DFT results

With r2SCAN+rVV10, we obtain for Tl$_{2}$AgAsS$_{4}$ (space group I-42m) a formation energy per atom of -0.28 eV per atom.
With DFT-r2SCAN, we obtain for Ni2TaGa (space group Fm-3m) a magnetic moment of 0.00 μB/atom.
With r2SCAN+rVV10 with independent particles and G0W0's gap, at long wavelengths, we obtain for NbTeI (space group R3m) an independent-particle birefringence Δn in the long-wavelength limit of 0.797 and a long-wavelength refractive index (IPA) of 3.65.
With DFT-r2SCAN, we obtain for a neutral Se monovacancy (VSe) in a sheet of ZrSSe (36 atoms per supercell, pure elements as reference) an energy of formation of 3.02 eV.
With DFT-r2SCAN, we obtain for YAl$_{2}$Ge$_{2}$ (space group P-3m1) a crystal density of 4.63 g cm⁻³, a cohesion energy of 4.30 eV per atom and a N(E$_{F}$) of 0.291 per eV per atom.
Calculations on ScTi4C5 (space group I4/m) with DFT-PBE yield a crystal density of 4.64 g cm⁻³, a formation energy ΔE$_{cp}$ relative to the most competing phases of 65 meV per atom, a cohesion energy of 7.15 eV per atom and a N(E$_{F}$) of 0.25 per eV per atom.
Calculations on Ru$_{2}$B$_{3}$ (space group R-3m) with DFT-r2SCAN yield a formation energy per atom of -0.27 eV per atom.
Calculations on ZrBeSi$_{2}$ (space group P4/nmm) with DFT-PBE yield a modulus of rigidity of 94 GPa and a modulus of elasticity in tension of 226 GPa.
With DFT-PBEsol, we obtain for WMoN (space group R3m) an average volume per atom of 11.8 Å³ per atom.
With WC, we obtain for CaBe$_{2}$Sb$_{2}$ (space group P-3m1) an average volume per atom of 21.6 Å³ per atom.
Calculations on La$_{2}$In$_{2}$I (space group P6$_{3}$/mmc) with r2SCAN+rVV10 yield a formation energy per atom of -0.95 eV per atom.
Calculations on KCr3O8 (space group C2/m) with DFT-PBE yield a maximum on-site magnetic moment of 2.04 μB, a magnetization of 0.00 T and an energy change from FM to the most stable non-FM ordering of -32 meV per magnetic atom.
Calculations on ScBe2Si2 (space group I4/mmm) with DFT-r2SCAN yield a magnetic moment of 0.00 μB/atom.
Calculations on Mg2PdIn2 (space group P4/mmm) with r2SCAN+rVV10 yield a crystal density of 6.34 g cm⁻³, a formation energy ΔE$_{cp}$ relative to the most competing phases of 37 meV per atom, a cohesion energy of 3.02 eV per atom and a N(E$_{F}$) of 0.28 per eV per atom.
With DD-r2SCANH with spin-orbit coupling, we obtain for Zn$_{4}$P$_{2}$Se (space group I-4m2) a calculated energy band gap of 1.20 eV.
With r2SCAN+rVV10, we obtain for Lu$_{3}$ScS$_{2}$Br$_{4}$ (space group P3m1) a photon-energy span of the hyperbolic band of 1.31 eV, a C* of 18, a L* of 64, an a* of 12, a CIELAB b* of 13 and a minimum principal-axis plasma energy ħω_p,min of 0.19 eV.